Calculated properties

[DFT-r2SCAN] 2H-Ge0.5Si0.5: static dielectric constant = 13
[DFT-r2SCAN] monoclinic SnAlAu2 [P21/m, No. 11]: states at Fermi level with spin-orbit coupling = 0.31 per eV per atom